monoclinic Ga2ZnLa2 (C2/m) was studied in r²SCAN, where its E_above_hull equals 14 meV per atom, its E_coh equals 3.64 eV per atom, its electronic DOS g(E_F) equals 0.55 per eV per atom, its unenhanced Sommerfeld coefficient γ equals 6.50 mJ/(mol K²) and its mass density equals 6.51 g/cc.
Within r2SCAN+rVV10, AgSb4Se7 (P-3m1) is found to have an E_above_hull of 8 meV per atom, an E_coh of 3.02 eV per atom, an electronic DOS g(E_F) of 0.30 per eV per atom, an unenhanced Sommerfeld coefficient γ of 8.5 mJ/(mol K²), a mass density of 6.15 g/cc and a SOC-corrected formation energy of -0.243 eV per atom.
cubic NiCuScY (F-43m) (in the YScIrNi lattice) was studied in PBEsol+DMFT, where its Sommerfeld parameter γ equals 8.276 mJ/(mol K²).
Within r²SCAN, tetragonal AuPd2SrGe (P4/nmm) is found to have an E_above_hull of 43 meV per atom, an E_coh of 4.12 eV per atom, an electronic DOS g(E_F) of 0.38 per eV per atom, an unenhanced Sommerfeld coefficient γ of 4.45 mJ/(mol K²), a mass density of 9.35 g/cc and a SOC-corrected formation energy of -0.664 eV per atom.
Within PBEsol+DMFT, hexagonal Zn2Ti (P-62m) is found to have a Sommerfeld parameter γ of 5.196 mJ/(mol K²).
Within r²SCAN, ScPdCuAl (F-43m) is found to have an E_above_hull of 21 meV per atom, an E_coh of 4.58 eV per atom, an electronic DOS g(E_F) of 0.49 per eV per atom, an unenhanced Sommerfeld coefficient γ of 4.64 mJ/(mol K²) and a mass density of 6.53 g/cc.
monoclinic Ga3Ni2Mg4 (C2/m) was studied in r²SCAN, where its E_above_hull equals 48 meV per atom, its E_coh equals 3.00 eV per atom, its electronic DOS g(E_F) equals 0.30 per eV per atom, its unenhanced Sommerfeld coefficient γ equals 6.30 mJ/(mol K²) and its mass density equals 4.72 g/cc.
Within r²SCAN, tetragonal Al3PtY (I4mm) is found to have an E_above_hull of 55 meV per atom, an E_coh of 5.01 eV per atom, an electronic DOS g(E_F) of 0.40 per eV per atom, an unenhanced Sommerfeld coefficient γ of 4.75 mJ/(mol K²), a mass density of 6.36 g/cc and a SOC-corrected formation energy of -0.884 eV per atom.
Within r²SCAN, rhombohedral Ac4Ce3LaN8 (R-3m) is found to have an E_above_hull of 33 meV per atom, an E_coh of 5.71 eV per atom, an electronic DOS g(E_F) of 0.64 per eV per atom, an unenhanced Sommerfeld coefficient γ of 24.2 mJ/(mol K²), a mass density of 8.73 g/cc and a SOC-corrected formation energy of -1.445 eV per atom.
Within PBEsol+DMFT, hexagonal Al3CuTi2(10-10) surface (P63/mmc) (4.4 Å thick film) is found to have a Sommerfeld parameter γ of 29.118 mJ/(mol K²).
orthorhombic GaIn2Pd5 (Pbam) was studied in r²SCAN, where its E_above_hull equals 0.0 meV per atom, its E_coh equals 4.13 eV per atom, its electronic DOS g(E_F) equals 0.38 per eV per atom, its unenhanced Sommerfeld coefficient γ equals 7.12 mJ/(mol K²) and its mass density equals 10.79 g/cc.
cubic RuMn2V (F-43m) was studied in r²SCAN, where its E_above_hull equals 58 meV per atom, its E_coh equals 4.53 eV per atom, its electronic DOS g(E_F) equals 0.87 per eV per atom, its unenhanced Sommerfeld coefficient γ equals 8.20 mJ/(mol K²) and its mass density equals 7.96 g/cc.